Simulation summary

We ran r2SCAN+SOC on BiCdS2Br (C2/m) and found that its undoped conductivity over relaxation time (900 K) is 0.00023 ×10¹⁸ per Ω m s. When Cu2SiSeS2 (Imm2) is calculated with HSE06+SOC, the undoped conductivity over relaxation time (a, 600 K) is 0.00015 ×10¹⁸ per Ω m s, the undoped conductivity over relaxation time (a, 900 K) is 0.016 ×10¹⁸ per Ω m s, the undoped conductivity over relaxation time (b, 600 K) is 1.4e-05 ×10¹⁸ per Ω m s, the undoped conductivity over relaxation time (b, 900 K) is 0.0013 ×10¹⁸ per Ω m s, the undoped conductivity over relaxation time (c, 600 K) is 2.3e-05 ×10¹⁸ per Ω m s and the undoped conductivity over relaxation time (c, 900 K) is 0.0023 ×10¹⁸ per Ω m s. We ran r2SCAN+SOC on niobium dioxide (C2/m) (remark: The undoped crystal's own electrons and holes change the coefficient by 10 μV/K or more up to 10²¹ per cm³ at 300 K, up to 10²¹ at 600 K and up to 10²¹ at 900 K, and the second set's often at heavier doping and lower temperature too. Those values, of which some even have their sign reversed, hang on the overlap, and on giving electrons and holes the same relaxation time. r2SCAN can close a real gap. HSE06 gives these bands a gap of 0.33 eV) and found that its undoped conductivity over relaxation time (best conducting, 300 K) is 6.4 ×10¹⁸ per Ω m s, its undoped conductivity over relaxation time (best conducting, 600 K) is 14 ×10¹⁸ per Ω m s, its undoped conductivity over relaxation time (best conducting, 900 K) is 22 ×10¹⁸ per Ω m s, its undoped conductivity over relaxation time (second, 300 K) is 5.2 ×10¹⁸ per Ω m s, its undoped conductivity over relaxation time (second, 600 K) is 9.5 ×10¹⁸ per Ω m s and its undoped conductivity over relaxation time (second, 900 K) is 13 ×10¹⁸ per Ω m s. We ran r2SCAN+SOC on Ag2InGaTe2Se2 (C2) (remark: The undoped crystal's own electrons and holes change the coefficient by 10 μV/K or more up to 10¹⁸ per cm³ at 600 K and up to 10¹⁹ at 900 K, and the second set's often at heavier doping and lower temperature too. Those values, of which some even have their sign reversed, hang on the gap, and on giving electrons and holes the same relaxation time. r2SCAN usually makes a gap too narrow. HSE06 gives these bands a gap of 0.99 eV) and found that its undoped conductivity over relaxation time (best conducting, 300 K) is 2.7e-05 ×10¹⁸ per Ω m s, its undoped conductivity over relaxation time (best conducting, 600 K) is 0.017 ×10¹⁸ per Ω m s, its undoped conductivity over relaxation time (best conducting, 900 K) is 0.18 ×10¹⁸ per Ω m s, its undoped conductivity over relaxation time (second, 300 K) is 2.7e-05 ×10¹⁸ per Ω m s, its undoped conductivity over relaxation time (second, 600 K) is 0.017 ×10¹⁸ per Ω m s and its undoped conductivity over relaxation time (second, 900 K) is 0.18 ×10¹⁸ per Ω m s. When In3AsS3 (Cm) is calculated with r2SCAN+SOC (remark: The undoped crystal's own electrons and holes change the coefficient by 10 μV/K or more up to 10¹⁹ per cm³ at 900 K, and the second set's often at heavier doping and lower temperature too. Those values hang on the gap, and on giving electrons and holes the same relaxation time. r2SCAN usually makes a gap too narrow. HSE06 gives these bands a gap of 1.25 eV), the undoped conductivity over relaxation time (best conducting, 600 K) is 0.0052 ×10¹⁸ per Ω m s, the undoped conductivity over relaxation time (best conducting, 900 K) is 0.10 ×10¹⁸ per Ω m s, the undoped conductivity over relaxation time (second, 600 K) is 0.0032 ×10¹⁸ per Ω m s, the undoped conductivity over relaxation time (second, 900 K) is 0.064 ×10¹⁸ per Ω m s, the undoped conductivity over relaxation time (third, 600 K) is 0.0023 ×10¹⁸ per Ω m s and the undoped conductivity over relaxation time (third, 900 K) is 0.046 ×10¹⁸ per Ω m s. When Bi2OSe2 (P4/nmm) is calculated with r2SCAN+SOC (remark: The undoped crystal's own electrons and holes change the coefficient by 10 μV/K or more up to 10¹⁹ per cm³ at 600 K and up to 10²⁰ at 900 K, and the second set's often at heavier doping and lower temperature too. Those values, of which some even have their sign reversed, hang on the gap, and on giving electrons and holes the same relaxation time. r2SCAN usually makes a gap too narrow. HSE06 gives these bands a gap of 0.48 eV), the undoped conductivity over relaxation time (300 K) is 0.0055 ×10¹⁸ per Ω m s, the undoped conductivity over relaxation time (600 K) is 0.43 ×10¹⁸ per Ω m s and the undoped conductivity over relaxation time (900 K) is 2.2 ×10¹⁸ per Ω m s. We ran r2SCAN+SOC on Cu2InAlSe3S (P1) (remark: The undoped crystal's own electrons and holes change the coefficient by 10 μV/K or more up to 10¹⁹ per cm³ at 900 K, and the second set's often at heavier doping and lower temperature too. Those values hang on the gap, and on giving electrons and holes the same relaxation time. r2SCAN usually makes a gap too narrow. HSE06 gives these bands a gap of 1.55 eV) and found that its undoped conductivity over relaxation time (best conducting, 600 K) is 0.0029 ×10¹⁸ per Ω m s, its undoped conductivity over relaxation time (best conducting, 900 K) is 0.072 ×10¹⁸ per Ω m s, its undoped conductivity over relaxation time (second, 600 K) is 0.0027 ×10¹⁸ per Ω m s, its undoped conductivity over relaxation time (second, 900 K) is 0.069 ×10¹⁸ per Ω m s, its undoped conductivity over relaxation time (third, 600 K) is 0.0024 ×10¹⁸ per Ω m s and its undoped conductivity over relaxation time (third, 900 K) is 0.062 ×10¹⁸ per Ω m s. We ran r2SCAN+SOC on silver arsenate (R3c) (remark: The undoped crystal's own electrons and holes change the coefficient by 10 μV/K or more up to 10¹⁸ per cm³ at 300 K, up to 10²⁰ at 600 K and up to 10²⁰ at 900 K, and the second set's often at heavier doping and lower temperature too. Those values, of which some even have their sign reversed, hang on the gap, and on giving electrons and holes the same relaxation time. r2SCAN usually makes a gap too narrow. HSE06 gives these bands a gap of 1.40 eV) and found that its undoped conductivity over relaxation time (a, 300 K) is 0.0026 ×10¹⁸ per Ω m s, its undoped conductivity over relaxation time (a, 600 K) is 0.27 ×10¹⁸ per Ω m s, its undoped conductivity over relaxation time (a, 900 K) is 1.5 ×10¹⁸ per Ω m s, its undoped conductivity over relaxation time (c, 300 K) is 0.0034 ×10¹⁸ per Ω m s, its undoped conductivity over relaxation time (c, 600 K) is 0.35 ×10¹⁸ per Ω m s and its undoped conductivity over relaxation time (c, 900 K) is 2.0 ×10¹⁸ per Ω m s. When ScAlSe3 (Ama2) is calculated with r2SCAN+SOC, the undoped conductivity over relaxation time (900 K) is 0.00015 ×10¹⁸ per Ω m s. We ran r2SCAN+SOC on LaZnSbO (P4/nmm) (remark: The undoped crystal's own electrons and holes change the coefficient by 10 μV/K or more up to 10¹⁹ per cm³ at 300 K, up to 10²⁰ at 600 K and up to 10²⁰ at 900 K, and the second set's often at heavier doping and lower temperature too. Those values, of which some even have their sign reversed, hang on the gap, and on giving electrons and holes the same relaxation time. r2SCAN can close a real gap. HSE06 gives these bands a gap of 0.36 eV) and found that its undoped conductivity over relaxation time (300 K) is 1.1 ×10¹⁸ per Ω m s, its undoped conductivity over relaxation time (600 K) is 3.1 ×10¹⁸ per Ω m s and its undoped conductivity over relaxation time (900 K) is 5.9 ×10¹⁸ per Ω m s. We ran r2SCAN+SOC on PrAuGe (P63mc) (remark: The undoped crystal's own electrons and holes change the coefficient by 10 μV/K or more up to 10²¹ per cm³ at 300 K, up to 10²¹ at 600 K and up to 10²¹ at 900 K, and the second set's often at heavier doping and lower temperature too. Those values, of which some even have their sign reversed, hang on the overlap, and on giving electrons and holes the same relaxation time. r2SCAN can close a real gap. In the DFT code and without spin-orbit coupling, HSE06 gives these bands no gap) and found that its undoped conductivity over relaxation time (a, 300 K) is 120 ×10¹⁸ per Ω m s, its undoped conductivity over relaxation time (a, 600 K) is 120 ×10¹⁸ per Ω m s, its undoped conductivity over relaxation time (a, 900 K) is 120 ×10¹⁸ per Ω m s, its undoped conductivity over relaxation time (c, 300 K) is 42 ×10¹⁸ per Ω m s, its undoped conductivity over relaxation time (c, 600 K) is 44 ×10¹⁸ per Ω m s and its undoped conductivity over relaxation time (c, 900 K) is 48 ×10¹⁸ per Ω m s. When W3Te2Se4 (P-6m2) is calculated with HSE06+SOC, the undoped conductivity over relaxation time (600 K) is 0.0038 ×10¹⁸ per Ω m s and the undoped conductivity over relaxation time (900 K) is 0.074 ×10¹⁸ per Ω m s. When ZrGeTeSe3 (Cmc21) is calculated with r2SCAN+SOC (remark: The undoped crystal's own electrons and holes change the coefficient by 10 μV/K or more up to 10¹⁸ per cm³ at 600 K and up to 10¹⁹ at 900 K, and the second set's often at heavier doping and lower temperature too. Those values hang on the gap, and on giving electrons and holes the same relaxation time. r2SCAN usually makes a gap too narrow. HSE06 gives these bands a gap of 0.86 eV), the undoped conductivity over relaxation time (a, 300 K) is 3.6e-05 ×10¹⁸ per Ω m s, the undoped conductivity over relaxation time (a, 600 K) is 0.024 ×10¹⁸ per Ω m s, the undoped conductivity over relaxation time (a, 900 K) is 0.28 ×10¹⁸ per Ω m s, the undoped conductivity over relaxation time (b, 300 K) is 2.8e-05 ×10¹⁸ per Ω m s, the undoped conductivity over relaxation time (b, 600 K) is 0.016 ×10¹⁸ per Ω m s and the undoped conductivity over relaxation time (b, 900 K) is 0.16 ×10¹⁸ per Ω m s. When WSeS (P-6m2) is calculated with HSE06+SOC, the undoped conductivity over relaxation time (a, 600 K) is 0.00087 ×10¹⁸ per Ω m s and the undoped conductivity over relaxation time (a, 900 K) is 0.033 ×10¹⁸ per Ω m s. When silver indium sulfide (R-3m) is calculated with HSE06+SOC, the undoped conductivity over relaxation time (a, 600 K) is 0.0040 ×10¹⁸ per Ω m s, the undoped conductivity over relaxation time (a, 900 K) is 0.12 ×10¹⁸ per Ω m s, the undoped conductivity over relaxation time (c, 600 K) is 0.0044 ×10¹⁸ per Ω m s and the undoped conductivity over relaxation time (c, 900 K) is 0.13 ×10¹⁸ per Ω m s. When YScO2Te (P21/m) is calculated with r2SCAN+SOC, the undoped conductivity over relaxation time (best conducting, 900 K) is 0.0013 ×10¹⁸ per Ω m s, the undoped conductivity over relaxation time (second, 900 K) is 0.00051 ×10¹⁸ per Ω m s and the undoped conductivity over relaxation time (third, 900 K) is 0.00023 ×10¹⁸ per Ω m s. We ran HSE06+SOC on Cu2HgSnSe2S2 (Fmm2) and found that its undoped conductivity over relaxation time (c, 300 K) is 3.8e-05 ×10¹⁸ per Ω m s, its undoped conductivity over relaxation time (c, 600 K) is 0.022 ×10¹⁸ per Ω m s and its undoped conductivity over relaxation time (c, 900 K) is 0.23 ×10¹⁸ per Ω m s. When tetragonal silver(II) oxide is calculated with r2SCAN+SOC (remark: The undoped crystal's own electrons and holes change the coefficient by 10 μV/K or more up to 10¹⁹ per cm³ at 300 K, up to 10²⁰ at 600 K and up to 10²¹ at 900 K, and the second set's often at heavier doping and lower temperature too. Those values, of which some even have their sign reversed, hang on the gap, and on giving electrons and holes the same relaxation time. r2SCAN usually makes a gap too narrow. HSE06 gives these bands a gap of 0.89 eV), the undoped conductivity over relaxation time (a, 300 K) is 0.060 ×10¹⁸ per Ω m s, the undoped conductivity over relaxation time (a, 600 K) is 1.5 ×10¹⁸ per Ω m s, the undoped conductivity over relaxation time (a, 900 K) is 5.0 ×10¹⁸ per Ω m s, the undoped conductivity over relaxation time (c, 300 K) is 0.17 ×10¹⁸ per Ω m s, the undoped conductivity over relaxation time (c, 600 K) is 3.6 ×10¹⁸ per Ω m s and the undoped conductivity over relaxation time (c, 900 K) is 12 ×10¹⁸ per Ω m s. We ran r2SCAN+SOC on thorium(IV) nitride (R-3m) and found that its undoped conductivity over relaxation time (a, 900 K) is 0.00070 ×10¹⁸ per Ω m s and its undoped conductivity over relaxation time (c, 900 K) is 0.00037 ×10¹⁸ per Ω m s. When Li3N (P6/mmm) is calculated with r2SCAN+SOC, the undoped conductivity over relaxation time (900 K) is 0.0013 ×10¹⁸ per Ω m s. We ran HSE06+SOC on CaYCuTe2Se (Cmcm) and found that its undoped conductivity over relaxation time (a, 600 K) is 0.00024 ×10¹⁸ per Ω m s, its undoped conductivity over relaxation time (a, 900 K) is 0.012 ×10¹⁸ per Ω m s, its undoped conductivity over relaxation time (b, 600 K) is 0.00013 ×10¹⁸ per Ω m s, its undoped conductivity over relaxation time (b, 900 K) is 0.0067 ×10¹⁸ per Ω m s, its undoped conductivity over relaxation time (c, 600 K) is 0.00014 ×10¹⁸ per Ω m s and its undoped conductivity over relaxation time (c, 900 K) is 0.0057 ×10¹⁸ per Ω m s. When cinnabar-type HgSe (P3221) is calculated with HSE06+SOC, the undoped conductivity over relaxation time (a, 900 K) is 0.0015 ×10¹⁸ per Ω m s and the undoped conductivity over relaxation time (c, 900 K) is 0.0019 ×10¹⁸ per Ω m s. We ran HSE06+SOC on Rb2PdI2Br4 (I4/mmm) and found that its undoped conductivity over relaxation time (600 K) is 0.0022 ×10¹⁸ per Ω m s and its undoped conductivity over relaxation time (900 K) is 0.072 ×10¹⁸ per Ω m s. When BaBi2Nb2O9 (I4/mmm) is calculated with r2SCAN+SOC, the undoped conductivity over relaxation time (900 K) is 0.00010 ×10¹⁸ per Ω m s. When Ge2TeS2 (Cc) is calculated with r2SCAN+SOC, the undoped conductivity over relaxation time (best conducting, 900 K) is 0.0033 ×10¹⁸ per Ω m s, the undoped conductivity over relaxation time (second, 900 K) is 0.0020 ×10¹⁸ per Ω m s and the undoped conductivity over relaxation time (third, 900 K) is 0.00065 ×10¹⁸ per Ω m s. When indium triphosphide (R-3m) is calculated with r2SCAN+SOC (remark: The undoped crystal's own electrons and holes change the coefficient by 10 μV/K or more up to 10²¹ per cm³ at 300 K, up to 10²¹ at 600 K and up to 10²¹ at 900 K, and the second set's often at heavier doping and lower temperature too. Those values hang on the overlap, and on giving electrons and holes the same relaxation time. r2SCAN can close a real gap. HSE06 gives these bands no gap), the undoped conductivity over relaxation time (300 K) is 61 ×10¹⁸ per Ω m s, the undoped conductivity over relaxation time (600 K) is 64 ×10¹⁸ per Ω m s and the undoped conductivity over relaxation time (900 K) is 68 ×10¹⁸ per Ω m s. When Ag2HgSnSe2S2 (Fmm2) is calculated with r2SCAN+SOC (remark: The undoped crystal's own electrons and holes change the coefficient by 10 μV/K or more up to 10¹⁹ per cm³ at 300 K, up to 10²⁰ at 600 K and up to 10²⁰ at 900 K, and the second set's often at heavier doping and lower temperature too. Those values, of which some even have their sign reversed, hang on the gap, and on giving electrons and holes the same relaxation time. r2SCAN usually makes a gap too narrow. HSE06 gives these bands a gap of 0.59 eV), the undoped conductivity over relaxation time (300 K) is 0.33 ×10¹⁸ per Ω m s, the undoped conductivity over relaxation time (600 K) is 1.3 ×10¹⁸ per Ω m s and the undoped conductivity over relaxation time (900 K) is 2.7 ×10¹⁸ per Ω m s. We ran r2SCAN+SOC on Sn7GeO16 (Immm) and found that its undoped conductivity over relaxation time (a, 900 K) is 0.00010 ×10¹⁸ per Ω m s, its undoped conductivity over relaxation time (b, 900 K) is 9.9e-05 ×10¹⁸ per Ω m s and its undoped conductivity over relaxation time (c, 900 K) is 0.00012 ×10¹⁸ per Ω m s. When GaGeAsSe (P3m1) is calculated with HSE06+SOC, the undoped conductivity over relaxation time (a, 600 K) is 0.00013 ×10¹⁸ per Ω m s, the undoped conductivity over relaxation time (a, 900 K) is 0.0089 ×10¹⁸ per Ω m s, the undoped conductivity over relaxation time (c, 600 K) is 0.00029 ×10¹⁸ per Ω m s and the undoped conductivity over relaxation time (c, 900 K) is 0.019 ×10¹⁸ per Ω m s. When Hg4Se3S (Pmn21) is calculated with r2SCAN+SOC (remark: The undoped crystal's own electrons and holes change the coefficient by 10 μV/K or more up to 10¹⁹ per cm³ at 300 K, up to 10²⁰ at 600 K and up to 10²⁰ at 900 K, and the second set's often at heavier doping and lower temperature too. Those values, of which some even have their sign reversed, hang on the gap, and on giving electrons and holes the same relaxation time. r2SCAN usually makes a gap too narrow. HSE06 gives these bands a gap of 0.01 eV), the undoped conductivity over relaxation time (a, 300 K) is 0.87 ×10¹⁸ per Ω m s, the undoped conductivity over relaxation time (a, 600 K) is 2.2 ×10¹⁸ per Ω m s, the undoped conductivity over relaxation time (a, 900 K) is 3.8 ×10¹⁸ per Ω m s, the undoped conductivity over relaxation time (b, 300 K) is 0.81 ×10¹⁸ per Ω m s, the undoped conductivity over relaxation time (b, 600 K) is 2.1 ×10¹⁸ per Ω m s and the undoped conductivity over relaxation time (b, 900 K) is 3.7 ×10¹⁸ per Ω m s. When half-Heusler HfIrBi is calculated with HSE06+SOC, the undoped conductivity over relaxation time (300 K) is 0.49 ×10¹⁸ per Ω m s, the undoped conductivity over relaxation time (600 K) is 1.3 ×10¹⁸ per Ω m s and the undoped conductivity over relaxation time (900 K) is 2.5 ×10¹⁸ per Ω m s. We ran r2SCAN+SOC on Bi3SbS6 (P21/m) (remark: The undoped crystal's own electrons and holes change the coefficient by 10 μV/K or more up to 10¹⁹ per cm³ at 900 K, and the second set's often at heavier doping and lower temperature too. Those values, of which some even have their sign reversed, hang on the gap, and on giving electrons and holes the same relaxation time. r2SCAN usually makes a gap too narrow. HSE06 gives these bands a gap of 1.19 eV) and found that its undoped conductivity over relaxation time (600 K) is 0.0014 ×10¹⁸ per Ω m s and its undoped conductivity over relaxation time (900 K) is 0.041 ×10¹⁸ per Ω m s.